When hexagonal ZrI2 (zirconium diiodide) (space group P63/mmc, hexagonal) is calculated with HSE06+D3, the unit-cell volume (6 atoms) is 170.1 Å³.
We ran r²SCAN on gahnite (zinc aluminate) and found that its cell volume (Z = 8) is 527.6 Å³.
We ran optB88-vdW on orthorhombic Ga2La (space group Imma, orthorhombic) and found that its unit cell volume is 283.0 Å³ and its number of atoms in the cell is 12.
When B19 TiPd (space group Pmma) is calculated with GGA-PBEsol, the unit cell volume is 60.27 Å³, the number of formula units Z is 2 and the volume per atom is 15.07 Å³.
We ran HSE on orthorhombic CN4Si2 (space group Aea2, orthorhombic) and found that its volume of the unit cell (Z = 4) is 370.4 Å³.
When rhombohedral CoCrO3 (space group R-3, rhombohedral) is calculated with MACE-MPA-0 (machine-learned potential), the unit cell volume (hexagonal axes, Z = 6) is 293.3 Å³.
When tetragonal AlBe2CuTe4 (space group I-4, tetragonal) is calculated with r2SCAN+rVV10, the conventional cell volume is 395.0 Å³ and the number of formula units Z is 2.
We ran GFN1-xTB (tight binding) on orthorhombic AlAs3Ga2 (space group Imm2, orthorhombic) and found that its conventional cell volume is 278.4 Å³, its number of atoms in the cell is 12 and its volume per atom is 23.20 Å³.
When CrNi2 (space group C2/m) is calculated with r²SCAN, the cell volume V is 134.6 Å³ and the number of atoms in the cell is 12.
When L12 MnPt3 is calculated with GGA-PBEsol, the volume of the unit cell is 58.28 Å³, the number of atoms in the cell is 4 and the volume per atom is 14.57 Å³.
When Mn2CdSi (space group P4/mmm) is calculated with r²SCAN (remark: doubtful), the volume of the conventional unit cell (Z = 1) is 56.84 Å³ and the volume per atom is 14.21 Å³.
When tetragonal H6Mg3Y5 (space group P4mm, tetragonal) is calculated with r²SCAN, the cell volume (Z = 1) is 240.0 Å³.